{"compound": "HfV2N", "space_group": "P4/nmm", "system": "on the lattice of HfTa2N", "method": "WC", "remark": "doubtful", "electronic density of states near the Fermi level (within about 0.2 eV) [states/eV per atom]": 0.955, "spin polarization near the Fermi level [%]": 11.77, "largest atomic spin magnetic moment [μ_B]": 1.403}
{"compound": "NbSn3S8", "space_group": "C2/m, No. 12", "system": "2D sheet, 2 monolayers", "method": "HSE06+D3(BJ)", "remark": "doubtful: the cells may differ in a second way, such as a distortion that only some of them made, so their differences needn't come from the stated change", "electronic density of states near the Fermi level (within about 0.2 eV) [states/eV per atom]": 0.133}
{"compound": "D022 VNi3", "space_group": "I4/mmm, No. 139", "system": "uniaxial [001] strain of +1.6%", "method": "r2SCAN", "electronic density of states near the Fermi level (within about 0.2 eV) [states/eV per atom]": 0.642, "Fermi-surface average of v_F [10⁵ m/s]": 2.889, "ΔE vs. the undeformed cell [meV per atom]": 1.953, "uniaxial normal stress (compression negative) [GPa]": 3.407}
{"compound": "NiAs-type IrSn", "space_group": "P6_3/mmc, No. 194", "method": "SG4", "electronic density of states near the Fermi level (within about 0.2 eV) [states/eV per atom]": 0.398, "Fermi-surface average of v_F [10⁵ m/s]": 7.721}
{"compound": "V4Ru3Co", "space_group": "P4/mmm, No. 123", "method": "r2SCAN", "electronic density of states near the Fermi level (within about 0.2 eV) [states/eV per atom]": 0.954, "spin polarization near the Fermi level [%]": 70.61, "largest atomic spin magnetic moment [μ_B]": 1.504}
{"compound": "TaRhCo4", "space_group": "F-43m", "method": "r2SCAN", "electronic density of states near the Fermi level (within about 0.2 eV) [states/eV per atom]": 1.028, "spin polarization near the Fermi level [%]": -55.70, "largest atomic spin magnetic moment [μ_B]": 1.879}
{"compound": "MgAg3Ga3", "space_group": "R-3", "system": "(10-11) surface, 12.2 Å film", "method": "r2SCAN", "electronic density of states near the Fermi level (within about 0.2 eV) [states/eV per atom]": 0.318}
{"compound": "WSi", "space_group": "P4/nmm, No. 129", "method": "r2SCAN", "electronic density of states near the Fermi level (within about 0.2 eV) [states/eV per atom]": 0.229, "Fermi-surface average of v_F [10⁵ m/s]": 4.989}